Calculated properties

PdPtSe4 (P2_1/c, #14) by DFT-PBEsol -> conventional cell volume (Z = 2) 231.0 Å³
Pd3CuGa (Cmcm) by DFT-r2SCAN -> conventional cell volume 278.6 Å³, number of formula units Z 4, volume per atom 13.93 Å³
CGe (P6_3/mmc, #194) by PBE+D3(BJ) -> conventional cell volume 63.23 Å³, number of formula units Z 2
Mg3N4W (Cmcm, #63) by DFT-PBEsol -> conventional cell volume (32 atoms) 428.2 Å³
AsCNb2 MAX phase by DFT-r2SCAN -> conventional cell volume 115.0 Å³, number of atoms in the cell 8
HfTiGe2O8 (I-4) by PET-MAD-S 1.6 (machine-learned potential) -> conventional cell volume 237.5 Å³, number of formula units Z 2
CuRh2V (Ama2, #40) by PET-OMat-S (machine-learned potential) -> conventional cell volume 212.3 Å³, number of atoms in the cell 16
Be3Hg2S6Zn (P3m1, #156) by r²SCAN+SOC -> conventional cell volume 223.8 Å³, number of formula units Z 1, volume per atom 18.65 Å³
Ba2CrN4Sc (Cmcm, #63) by DFT-r2SCAN -> conventional cell volume (Z = 4) 555.5 Å³
rock salt AsGa by DFT (LDA) -> conventional cell volume (8 atoms) 146.6 Å³
O4TiV (Pmn2_1, #31) by DFT-PBEsol -> conventional cell volume (Z = 2) 193.0 Å³, volume per atom 16.08 Å³
Zr2SnGeO8 (Immm) by DFT-PBEsol -> conventional cell volume 283.2 Å³, number of atoms in the cell 24
C3NbTaTi (Imm2, #44) by DFT-r2SCAN -> conventional cell volume 130.2 Å³, number of formula units Z 2
NbIr3 (Pm-3m) by r²SCAN+D3(BJ)-ATM -> conventional cell volume (4 atoms) 58.98 Å³, volume per atom 14.74 Å³
B2NSb (R3m, #160) by DFT-r2SCAN -> conventional cell volume (hexagonal axes, Z = 3) 146.4 Å³
AsGeSb3SiZn2 (P1, #1) by DFT (LDA) -> conventional cell volume 204.9 Å³, number of formula units Z 1, volume per atom 25.61 Å³
SrLaCuN2 (P4mm) by DFT-r2SCAN -> conventional cell volume 179.2 Å³, number of formula units Z 2
GeTi7 (Pmmn, #59) by DFT-r2SCAN -> conventional cell volume 797.8 Å³, number of atoms in the cell 48
V6NiGe (Pm-3) by SevenNet-l3i5 (machine-learned potential) -> conventional cell volume 105.4 Å³, number of formula units Z 1
BiTe (P-3m1) by optB86b-vdW -> conventional cell volume (12 atoms) 416.4 Å³, volume per atom 34.70 Å³
Cu2S2SeZr (Cm, #8) by DFT-r2SCAN -> conventional cell volume (Z = 4) 471.9 Å³
Al2MgTe4 (R-3m, #166) by rev-vdW-DF2 -> conventional cell volume (hexagonal axes) 657.5 Å³, number of formula units Z 3
InS (P63/mmc) by MACE-MPA-0+D3(BJ) (machine-learned potential) -> conventional cell volume (8 atoms) 217.0 Å³
W2Mo3 (R-3m) by DFT-PBEsol -> conventional cell volume (hexagonal axes) 237.5 Å³, number of formula units Z 3